Calculated properties

Task: estimate the DFT (r2SCAN) result for ScHfTaO₆ (No. 102).
Answer: rms displacement along one axis at 0 K (Sc) 0.041 Å, rms displacement along one axis at 0 K (Hf) 0.029 Å, rms displacement along one axis at 0 K (Ta) 0.027 Å and rms displacement along one axis at 0 K (O) 0.054 Å

Q: What does DFT (r2SCAN) give for BaNd2Sc2O7 (P42/mnm)?
A: The rms displacement along one axis at 0 K (Ba) is 0.037 Å, the rms displacement along one axis at 0 K (Nd) is 0.031 Å, the rms displacement along one axis at 0 K (Sc) is 0.039 Å and the rms displacement along one axis at 0 K (O) is 0.059 Å.

Task: estimate the DFT (r2SCAN) result for KNd(SO₄)₂ (No. 2).
Answer: rms displacement along one axis at 0 K (K) 0.061 Å, rms displacement along one axis at 0 K (Nd) 0.037 Å, rms displacement along one axis at 0 K (S) 0.042 Å and rms displacement along one axis at 0 K (O) 0.063 Å

Q: What does r2SCAN+rVV10 give for BaSrZnS₃ (No. 62)?
A: The rms displacement along one axis at 0 K (Ba) is 0.039 Å, the rms displacement along one axis at 0 K (Sr) is 0.043 Å, the rms displacement along one axis at 0 K (Zn) is 0.046 Å and the rms displacement along one axis at 0 K (S) is 0.053 Å.

Q: What does r2SCAN+U give for BaNi(PO₄)₂ (No. 147)?
A: The rms displacement along one axis at 0 K (Ba) is 0.038 Å, the rms displacement along one axis at 0 K (Ni) is 0.033 Å, the rms displacement along one axis at 0 K (P) is 0.039 Å and the rms displacement along one axis at 0 K (O) is 0.056 Å.

Q: What does r2SCAN+rVV10 give for CH₃KN₂O (No. 61)?
A: The rms displacement along one axis at 0 K (K) is 0.065 Å, the rms displacement along one axis at 0 K (C) is 0.060 Å, the rms displacement along one axis at 0 K (O) is 0.072 Å, the rms displacement along one axis at 0 K (N) is 0.074 Å and the rms displacement along one axis at 0 K (H) is 0.136 Å.

Q: What does DFT (r2SCAN) give for Mo₂Ga₂C (No. 194)?
A: The rms displacement along one axis at 0 K (Mo) is 0.031 Å, the rms displacement along one axis at 0 K (Ga) is 0.045 Å and the rms displacement along one axis at 0 K (C) is 0.051 Å.

Q: What does r2SCAN+rVV10 give for TaOF₃ (No. 63)?
A: The rms displacement along one axis at 0 K (Ta) is 0.029 Å, the rms displacement along one axis at 0 K (O) is 0.059 Å and the rms displacement along one axis at 0 K (F) is 0.066 Å.